Calculated properties

formula  space group  case  functional  result
CoNiPt2  P-6m2  -  PBEsol  atomic volume 13.1 Å³ per atom
Na4MgTeO6  C2  interstitial O, in the growth that favours it most  r2SCAN with HSE06 band edges  defect formation energy at mid-gap 2.71 eV
orthorhombic N8 Si6 Sr1  Imm2  P dopant on a N site (P(N)), crystallographic site 4c, frac. coords. [0.21, 0, 0.56]  r2SCAN with HSE06 band edges  number of unpaired electrons in the +2 charge state 0.00; number of unpaired electrons in the +1 charge state 1; number of unpaired electrons in the 0 charge state 0.00
tetragonal Co1 Ga3 Ti4  P4/mmm  -  r2SCAN  elastic stiffness constant C11 198 GPa; elastic stiffness constant C12 78.5 GPa; elastic stiffness constant C13 108 GPa; elastic stiffness constant C33 187 GPa; elastic stiffness constant C44 90.0 GPa; elastic stiffness constant C66 73.0 GPa
tetragonal Ag1 Al3 As2 Se2  P-4m2  -  r2SCAN  wavenumber of the highest-lying longitudinal polar phonon 405 1/cm
trigonal Hf1 Mg4 N4  P-3  -  r2SCAN  magnetic moment per atom 0.00 Bohr magnetons per atom
orthorhombic Pd1 Pt3 S4  Fmmm  -  HSE06  theoretical band gap 1.27 eV
orthorhombic Br4 Gd3 La1 O4  Amm2  -  r2SCAN+rVV10  Gd 4f orbital occupancy per atom 7.1; occupied Gd 4f band centre relative to the VBM -2.68 eV; O 2p orbital occupancy per atom 4.8; occupied O 2p band centre relative to the VBM -1.84 eV; Br 4p orbital occupancy per atom 5.4; occupied Br 4p band centre relative to the VBM -1.49 eV
orthorhombic Ag1 Ce1 S3 Tl1  Cmcm  -  r2SCAN + SOC  energy separation of the spin-split valence bands 0.00 meV; spin-splitting parameter α of the valence band 0.00 eV Å; CB spin splitting 0.00 meV; SOC-induced spin-splitting parameter α (conduction band) 0.00 eV Å
orthorhombic Bi1 Ga1 Mg1  Pnma  -  r2SCAN+rVV10  CIELAB lightness 84; redness (a*) 1; b* (CIELAB color) 4; CIE 1976 a,b chroma 4
triclinic C5H10N10O2  P-1  -  r2SCAN+rVV10  N 2p orbital occupancy per atom 3.1; occupied N 2p band centre relative to the VBM -4.63 eV
tetragonal In1 Mn1 Si1  P4/nmm  -  r2SCAN  atomic volume 16.7 Å³ per atom
Sr4P3  I-43d  -  r2SCAN+rVV10  CIELAB lightness 51; redness (a*) 1; b* (CIELAB color) -20; CIE 1976 a,b chroma 20
monoclinic Cl8 Mn1 Pb2 Sn1  P2/m  -  HSE06  theoretical band gap 3.68 eV
orthorhombic Ba2 O7 Ta2  Cmcm  -  r2SCAN  electron mass parallel to the a-axis 0.53 m0; effective mass of electrons along the crystallographic c axis 3.6 m0; me* along b 6.3 m0
cubic Co2 Nb1 Pt1  Fm-3m  -  PBEsol  average DOS within approximately ±0.2 eV of the Fermi level 1.376 states/eV per atom; average Fermi velocity 2.127 10⁵ m/s; spin polarisation of the electronic states near the Fermi level -53.93 %; largest single-site spin moment (m_max) 0.455 Bohr magnetons
monoclinic Bi5 Fe1 O15 Ti3  Cm  -  r2SCAN+U  m*h,b 0.59 m0; effective hole mass parallel to a 1.1 m0
orthorhombic As1 Pr1 S1  Pnma  free holes  HSE06  thermopower S with 1e+18 carriers/cm³ at 900 K -34 μV/K; thermopower S with 1e+19 carriers/cm³ at 900 K 1 μV/K; thermopower S with 1e+20 carriers/cm³ at 900 K 75 μV/K
trigonal Bi3 Cs1 Hf11  P-3m1  -  r2SCAN  theoretical band gap 0.00 eV
orthorhombic As1 Co1 Ge1 Ru3 V2  Pmm2  double counting: fixed, bands: r2scan, kelvin: 600  r2SCAN+DMFT at 600 K with a fixed double counting  minimum of the magnetic-ion character at the VBM and at the CBM (DMFT, 0 if gapless or if the gap is set by a wide band) 0.00 %
trigonal Al2 Cu4 Ti3  P-3m1  -  r2SCAN  Ti 3d orbital occupancy per atom 3.0; centre of gravity of the occupied Ti 3d states with respect to the Fermi energy -1.95 eV; Cu 3d orbital occupancy per atom 9.7; centre of gravity of the occupied Cu 3d states with respect to the Fermi energy -3.81 eV; Al 3p orbital occupancy per atom 2.9; centre of gravity of the occupied Al 3p states with respect to the Fermi energy -3.29 eV
trigonal O6 Pb1 Sn1 Te1  P-31c  -  r2SCAN  energy offset between the first and second valence bands 1.01 eV
cubic calcium scandate  Fd-3m  free holes  r2SCAN + SOC  thermopower S with 1e+18 carriers/cm³ at 900 K 857 μV/K; thermopower S with 1e+19 carriers/cm³ at 900 K 659 μV/K; thermopower S with 1e+20 carriers/cm³ at 900 K 460 μV/K; thermopower S with 1e+21 carriers/cm³ at 900 K 262 μV/K
cubic Ca1 Pt1 Si1  P213  -  PBEsol + SOC  dimensionless electron–phonon coupling (EPC) strength λ 0.22; relative contribution of the three lowest phonon branches to λ 22 %; superconducting Tc 0.00 K; Tc^aniso 0.00 K; phonon-enhanced Sommerfeld coefficient 1.6 mJ/(K² mol of formula units); electronic density of states N(EF) for both spin directions 0.19 per eV per atom